DFT results

compound & symmetry & case & theory & wavenumber of the lowest-lying optical phonon at the Brillouin zone centre (negative if imaginary) [cm-1] & mean phonon thermal conductivity κ$_{ph}$ at a temperature of 300 K [W m⁻¹ K⁻¹] & isotopically pure lattice thermal conductivity κ$_{pure}$ at 300 K, averaged over x, y and z [W m⁻¹ K⁻¹] \\
\hline
HfSnO$_{4}$ (hafnium tin oxide) & Cmmm & at a pressure of 2.5 GPa & PET-MAD-S 1.6+D3(BJ) (machine-learned potential) & 107.1 & 33.73 & 34.40 \\